Computed values

Task: estimate the DFT-r2SCAN result for Y3Cu2Zn7 (R-3m).
Answer: principal component of the electric field gradient at the copper site -1.59 ×10²¹ V/m², asymmetry parameter η of the Cu EFG tensor 0.00, magnitude of the Cu quadrupole coupling constant 8.43 MHz and highest-frequency Cu NQR line 4.22 MHz

Q: What does r2SCAN+U give for cubic Mn3B7O13Br?
A: The electron effective mass is 1.40 m_0.

Task: estimate the DFT-r2SCAN result for Bi2O2S (P-3m1) (+2% biaxial strain in the (0001) plane).
Answer: lowest optical phonon frequency at Γ (imaginary shown as negative) 61.76 cm⁻¹

Task: estimate the r2SCAN shifted to the HSE06 gap result for CrSbSe (P213).
Answer: optical absorption coefficient for vertical transitions at a wavelength of 589 nm 37 per μm and photovoltaic efficiency limit of a 0.5 μm film from direct optical transitions 19.7 %

Q: What does DFT-r2SCAN give for Hf4AuGaC2 (P-6m2)?
A: The principal component of the electric field gradient at the gallium site is -17.1 ×10²¹ V/m², the asymmetry parameter η of the Ga EFG tensor is 0.00, the magnitude of the Ga quadrupole coupling constant is 70.5 MHz, the highest-frequency Ga NQR line is 35.3 MHz and the asymmetry parameter η of the C EFG tensor is 0.00.

Q: What does DFT-r2SCAN give for Li2NiPdCd2In2 (P-4m2)?
A: The plasma energy ħω_p is 7.07 eV, the square root of the mean-square Fermi velocity is 10.0 ×10⁵ m/s, the ρλ is 10.1 ×10⁻¹⁶ Ω m², the lowest Drude plasma frequency is 6.64 eV, the largest intraband plasma frequency is 7.27 eV and the ρλ product along the best axis is 9.53 ×10⁻¹⁶ Ω m².

Q: What does r2SCAN+rVV10 with HSE06 band edges give for a ScAl3N4(010) [wurtzite (11-20)]/Ca3Ti2O7(110) stack?
A: The valence-band edge of the film above that of the substrate is 1.48 eV and the conduction-band edge of the film above that of the substrate is 2.49 eV.

Q: What does MS1 give for RbK4AuP2 (R-3m)?
A: The ΔEf is -0.40 eV/atom.